(10-11)-oriented ZnZr<sub>5</sub>Sb<sub>3</sub> surface [P6<sub>3</sub>/mcm], outermost layer Zr, subsurface Sb | DFT-r2SCAN | work function: 3.57 eV
polar orthorhombic HfO<sub>2</sub> [Pca2<sub>1</sub>] | TPSS | hole mass (harmonic mean over directions): 1.879 m_e